r2SCAN predicts that AlBaGe (#198) has a quadrupole coupling size (Al) of 4.63 MHz, a highest NQR line (Al) of 1.38 MHz, a field gradient Vzz (Ge) of -6.66 ×10²¹ V/m², a field gradient's asymmetry (Ge) of 0.04, a quadrupole coupling size (Ge) of 31.6 MHz and a highest NQR line (Ge) of 5.26 MHz.

r2SCAN gives SrAuIn (Pnma) a quadrupole coupling size (In) of 106 MHz and a highest NQR line (In) of 16.1 MHz.

r2SCAN gives Sr2Pt2Al (C2/c) a quadrupole coupling size (Al) of 6.71 MHz and a highest NQR line (Al) of 1.94 MHz.

r2SCAN gives SrGeN2 (I-42d) a quadrupole coupling size (Ge) of 22.1 MHz, a highest NQR line (Ge) of 3.69 MHz, a field gradient Vzz (N) of 4.67 ×10²¹ V/m², a field gradient's asymmetry (N) of 0.14, a quadrupole coupling size (N) of 2.31 MHz and a highest NQR line (N) of 1.81 MHz.

r2SCAN gives AlCo2Sc (#51) a quadrupole coupling size (Al) of 5.91 MHz and a highest NQR line (Al) of 1.77 MHz.

r2SCAN gives Nb2RuZn3 (P63/mmc) a quadrupole coupling size (Ru) of 31.4 MHz, a highest NQR line (Ru) of 9.42 MHz, a field gradient Vzz (Zn) of -3.29 ×10²¹ V/m², a field gradient's asymmetry (Zn) of 0.55, a quadrupole coupling size (Zn) of 9.71 MHz and a highest NQR line (Zn) of 2.77 MHz.

r2SCAN predicts that BaLaSi2Zn2 (#164) has a quadrupole coupling size (La) of 10.3 MHz, a highest NQR line (La) of 2.21 MHz, a field gradient Vzz (Zn) of 7.19 ×10²¹ V/m², a field gradient's asymmetry (Zn) of 0.00, a quadrupole coupling size (Zn) of 21.2 MHz and a highest NQR line (Zn) of 6.36 MHz.

r2SCAN predicts that B6BaEu6H2O26Si3 (#183) has a quadrupole coupling size (H) of 0.276 MHz, a highest NQR line (H) of 0.207 MHz, a field gradient Vzz (Si) of 1.97 ×10²¹ V/m², a field gradient's asymmetry (Si) of 0.92, a field gradient Vzz (B) of 0.73 ×10²¹ V/m² and a field gradient's asymmetry (B) of 1.